Simulation summary

the RPA on the volume (on PBEsol's orbitals) predicts that Na₄Mg(CN₂)₃ in Im3̄m has a volume in the random-phase approximation of 11.76 Å3/atom.
the RPA on the volume (on PBEsol's orbitals) gives Fr₂Rb₂OBr₂ in I4/mmm a volume in the random-phase approximation of 39.07 Å3/atom.